Crystal & Space group & Method & Wavelength at the reflectance minimum [nm] & dip reflectance [%] \\
\hline
La$_{2}$Pd$_{3}$AgGe$_{4}$ & #115 & DFT-r2SCAN & 390 & 35 \\
SrCaIr$_{2}$ & #38 & DFT-r2SCAN & 630 & 35 \\
Sr2LaAg3 & Cmmm & DFT-r2SCAN & 530 & 38 \\
Zr2CN & P4/mmm & DFT-r2SCAN & 540 & 21 \\
Tl4Br3F2 & C2/m & r²SCAN+rVV10 & 480 & 8 \\
Ba$_{2}$IrZnN & #123 & r²SCAN+rVV10 & 650 & 45 \\
NbNiCu & #71 & DFT-r2SCAN & 640 & 53 \\
CrS$_{2}$ & #227 & DFT-r2SCAN & 660 & 23 \\
Sc$_{2}$MgAu$_{4}$Al & #166 & DFT-r2SCAN & 480 & 37 \\
Y$_{5}$NbRu$_{6}$ & #71 & DFT-r2SCAN & 470 & 42 \\
BaMg2GaSi & I4mm & DFT-r2SCAN & 520 & 43 \\
CaIr$_{2}$Zn$_{2}$B & #123 & DFT-r2SCAN & 520 & 36 \\
BiU$_{3}$O$_{4}$ & #123 & r²SCAN+U & 480 & 23 \\
antiperovskite Pr$_{3}$AlC & - & DFT-r2SCAN & 740 & 44 \\
Au4Sn3Bi & Cmmm & DFT-r2SCAN & 590 & 79 \\
Mn$_{5}$Co & #123 & DFT-r2SCAN & 560 & 45 \\
ScPd$_{4}$Sn & #12 & DFT-r2SCAN & 440 & 45 \\
CaSn & #139 & DFT-r2SCAN & 390 & 45 \\
Ti$_{4}$Sb$_{3}$ & #220 & DFT-r2SCAN & 520 & 39 \\
HfIr$_{2}$Zn & #225 & DFT-r2SCAN & 470 & 34 \\
Y$_{4}$Cu$_{3}$O$_{4}$S$_{4}$ & #121 & DFT-r2SCAN & 570 & 14 \\
BiSc$_{4}$N$_{3}$ & #194 & DFT-r2SCAN & 420 & 20 \\
RhNb$_{4}$S$_{8}$ & #194 & DFT-r2SCAN & 580 & 31 \\
La$_{8}$P$_{3}$Se$_{5}$ & #166 & r²SCAN+rVV10 & 690 & 5 \\
Ba$_{2}$Pd$_{7}$Al$_{12}$ & #174 & DFT-r2SCAN & 450 & 47 \\
Hf2CuZn16 & R3m & DFT-r2SCAN & 690 & 54 \\
Hf$_{8}$C$_{4}$N & #166 & DFT-r2SCAN & 540 & 43 \\
Y$_{6}$CS$_{5}$ & #12 & DFT-r2SCAN & 510 & 8 \\
CeGa$_{2}$Al$_{2}$ & #139 & DFT-r2SCAN & 550 & 55 \\
LaHfZrIr$_{2}$ & #119 & DFT-r2SCAN & 480 & 43 \\
SrLa$_{2}$Mg$_{9}$ & #166 & DFT-r2SCAN & 520 & 62 \\
Sc$_{3}$IrPd$_{2}$Al$_{3}$ & #189 & DFT-r2SCAN & 720 & 51 \\